Calculated properties

According to r²SCAN, a (21-31) slab of BiFe (P6$_{3}$/mmc) (remark: perhaps lowered by a distortion) has an E$_{surf}$ of 0.30 J/m2. At the PET-OMat-S (machine-learned potential) level, the (100) surface of Co2PtNi (I4/mmm) (3.6 Å film) shows an E$_{surf}$ of 2.22 J/m2. At the r²SCAN+rVV10 level, a (110) slab of CdHg$_{2}$S$_{3}$ (Cmc2$_{1}$) shows an E$_{surf}$ of 0.37 J/m2. According to TM, a (100) slab of Ba$_{2}$PdPt (P2$_{1}$/m) (11.4-Å-thick slab) (remark: doubtful: it includes the strain energy of another functional's geometry) has an E$_{surf}$ of 0.71 J/m2. At the r²SCAN level, a (001) slab of FeGa$_{4}$Rh$_{5}$ (P4/mmm) shows an E$_{surf}$ of 1.64 J/m2. According to r²SCAN, a (001) slab of CGaGeTi$_{2}$ (Pnma) has an E$_{surf}$ of 1.57 J/m2. At the r²SCAN level, a (20-21) slab of As$_{2}$In$_{2}$Sr (P6$_{3}$/mmc) shows an E$_{surf}$ of 0.72 J/m2. According to r²SCAN, the (0001) surface of Mn4Fe2Ga3 (P-3m1) has an E$_{surf}$ of 1.44 J/m2.